DFT results

α-TiO (space group C2/m) | DFT (PBEsol) | net moment per formula unit: 0.00 μB
SnZnK₂Se₄ (space group I4̄) | r2SCAN+rVV10 | net magnetic moment: 0.00 μB/formula unit
rhodium monohydride (RhH) (space group F4̄3m) | DFT (r2SCAN) | total magnetic moment: 0.7 μB per formula unit
Fe₂PBr (space group R3̄m) | WC (remark: another spin order may be lower) | net moment: 1.97 μB/formula unit
Zn₂CuSc₃N (space group Imma) | DFT (r2SCAN) | total magnetic moment per formula unit: 0.00 μB
W2Te3O15 (space group R-3c) | DFT (r2SCAN) | magnetic moment: 0.00 μB per formula unit
Ir₂GaO₆ (space group P321) | DFT (r2SCAN) (remark: the magnetic order is undecided) | net magnetic moment: 0.00 μB per formula unit
AgGa2ZrO6 (space group Pc) | DFT (r2SCAN) | total magnetic moment: 0.00 μB/formula unit
Na₃AsTe₃ (space group R3m) | DFT (r2SCAN) | total magnetic moment: 0.00 μB per formula unit
Ni4SnSiO8 (space group F-43m) | DFT-LDA (remark: another spin order may be lower) | total magnetic moment per formula unit: 8.00 μB
LaAu2AlGe (space group P4/nmm) | DFT (r2SCAN) | magnetic moment: 0.00 μB per formula unit
Co₃Rh₃W₂ (space group Amm2) | DFT (PBEsol) (remark: other calculations of this phase find no net moment) | total magnetic moment: 1.49 μB per formula unit
Cr4Sb3AsO16 (space group Pmm2) | r2SCAN+U | total magnetic moment: 0.00 μB per formula unit
LiRb₂AsO₄ (space group Cmc2₁) | DFT (r2SCAN) | total magnetic moment: 0.00 μB per formula unit
Hf3Zr5N8 (space group R-3m) | DFT (r2SCAN) | magnetic moment: 0.00 μB per formula unit
Co5Al4 (space group I4/mmm) | DFT (r2SCAN) | net magnetic moment per f.u.: 7.30 μB
Rh₂Mn₃Se₈ (space group C2/m) | DFT (r2SCAN) | total spin moment: 0.00 μB/formula unit
NaYSe₂O₆ (space group Pna2₁) | DFT (r2SCAN) | net magnetic moment: 0.00 μB per formula unit
Na2ZnSe2 (space group Ibam) | r2SCAN+rVV10 | magnetic moment: 0.00 μB per formula unit
SrOsB (space group P4/nmm) | r2SCAN+rVV10 | magnetic moment: 0.00 μB/formula unit
barium iron tantalate (Ba₂FeTaO₆) (space group Fm3̄m) | hybrid DFT (HSE06) (remark: other calculations of this phase find no net moment) | total magnetic moment: 5.0 μB per formula unit
LiSr6La2V3O16 (space group P-1) | r2SCAN+U (remark: the magnetic order is undecided) | magnetic moment: 0.00 μB per formula unit
yttrium monotelluride (YTe) (space group P6₃/mmc) | r2SCAN+rVV10 | net moment: 0.00 μB/formula unit
Np₃UK₄S₈ (space group R3̄m) | r2SCAN+rVV10 | magnetic moment: 15.00 μB/formula unit